At the r2SCAN+U level, Ba3Fe3NbSi2O14 (space group P321) shows an isochoric molar heat capacity at 50 K of 92 J/(mol K), an isochoric molar heat capacity at 100 K of 205 J/(mol K), an isochoric molar heat capacity at 200 K of 347 J/(mol K), an isochoric molar heat capacity at 298 K of 428 J/(mol K), an isochoric molar heat capacity at 600 K of 524 J/(mol K) and an isochoric molar heat capacity at 1000 K of 554 J/(mol K).
According to r2SCAN+rVV10, SrPdBi (space group I41md) has a hull distance of 30 meV per atom, a cohesive energy of the solid of 3.78 eV per atom, a DOS at the Fermi level of 0.37 per eV per atom, an unrenormalized Sommerfeld coefficient γ0 of 2.64 mJ/(mol K²), a crystallographic density Dx of 7.87 g/cm3 and a ΔEf with SOC of -0.784 eV per atom.
According to DFT (r2SCAN), CdAl4As4Se (space group R3m) has a vibrational contribution to the entropy at 50 K of 37 J/(mol K), a vibrational contribution to the entropy at 100 K of 102 J/(mol K), a vibrational contribution to the entropy at 200 K of 216 J/(mol K), a vibrational contribution to the entropy at 298 K of 301 J/(mol K), a vibrational contribution to the entropy at 600 K of 465 J/(mol K) and a vibrational contribution to the entropy at 1000 K of 591 J/(mol K).
According to DFT (r2SCAN), AgAuIn₂O₄ (space group P-6m2) has a vibrational contribution to the entropy at 50 K of 30.4 J/(mol K), a vibrational contribution to the entropy at 100 K of 76.0 J/(mol K), a vibrational contribution to the entropy at 200 K of 152.8 J/(mol K), a vibrational contribution to the entropy at 298 K of 212.8 J/(mol K), a vibrational contribution to the entropy at 600 K of 337.6 J/(mol K) and a vibrational contribution to the entropy at 1000 K of 436.0 J/(mol K).
At the PBEsol+DMFT level, MoIrSi (space group Imma) shows a Sommerfeld parameter γ of 4.464 mJ/(mol K²).
At the r2SCAN+rVV10 level, BCl₃ (boron(III) chloride) (space group P6₃/m) shows an isochoric molar heat capacity at 50 K of 38.8 J/(mol K), an isochoric molar heat capacity at 100 K of 53.2 J/(mol K), an isochoric molar heat capacity at 200 K of 69.6 J/(mol K), an isochoric molar heat capacity at 298 K of 79.2 J/(mol K), an isochoric molar heat capacity at 600 K of 92.0 J/(mol K) and an isochoric molar heat capacity at 1000 K of 96.8 J/(mol K).
At the PBEsol+DMFT level, Nb₂VAlN₂ (space group Imm2) shows a Sommerfeld parameter γ of 12.828 mJ/(mol K²).
According to PBEsol+DMFT, HfNiSi₃ (space group P2/m) ((100) biaxial strain, ε = -1.6%) has a Sommerfeld parameter γ of 2.220 mJ/(mol K²).
At the PBEsol+DMFT level, Sr2OsRuFe2Si4 (space group C222) (remark: not the ground state) shows a Sommerfeld parameter γ of 57.53 mJ/(mol K²).
Experimentally, unstrained V3Si (A15, Pm-3n) has a Sommerfeld coefficient of 58 mJ/(mol K²) (non-transforming cubic sample, normal state in 18-19 T field, low-temperature specific heat). According to PBEsol+DMFT, A15 V3Si (space group Pm-3n) (-1.5% uniaxial strain along [111]) has a Sommerfeld parameter γ of 23.420 mJ/(mol K²).
According to r2SCAN+rVV10, glassy Ge₀.₂₄Sb₀.₀₈Te₀.₁₈S₀.₅ (remark: a learned potential made the glass) has a vibrational entropy at 300 K of 4.31 k_B per atom and a zero point energy EZP of 35.4 meV per atom.
According to DFT (r2SCAN), La₃Pt₃Si₇ (space group Amm2) has a hull distance of 3 meV per atom, a cohesive energy of the solid of 5.75 eV per atom, a DOS at the Fermi level of 0.35 per eV per atom, an unrenormalized Sommerfeld coefficient γ0 of 10.8 mJ/(mol K²), a crystallographic density Dx of 8.00 g/cm3 and a ΔEf with SOC of -1.012 eV per atom.